[PET-OMat-S (machine-learned potential)] LaZnSi (lanthanum zinc silicide) (P63/mmc): cell volume (Z = 2) = 135.6 Å³, volume per atom = 22.60 Å³
[DFT (PBEsol)] Y2Pt3CuAl2 (P3m1): cell volume (8 atoms) = 144.1 Å³
[SevenNet-l3i5 (machine-learned potential)] Ta2NbPO10 (Pmm2): cell volume = 166.9 Å³, number of atoms in the cell = 14
[MACE-MPA-0 (machine-learned potential)] ilmenite-type MgGeO3: cell volume (hexagonal axes, 30 atoms) = 302.5 Å³
[PET-MAD-S 1.6 (machine-learned potential)] AgCuHgI4 (silver copper mercury iodide) (P222): cell volume (Z = 1) = 251.0 Å³
[DFT (PBE)] HfZrSiGe (Pmm2): cell volume = 149.0 Å³, number of formula units Z = 2
[rev-vdW-DF2] Pt-Ir-Cu compound PtIr2Cu (P4/mmm): cell volume (Z = 1) = 56.15 Å³
[HISS] Ag2ZnGeTe4 (I-42m): cell volume = 486.8 Å³, number of atoms in the cell = 16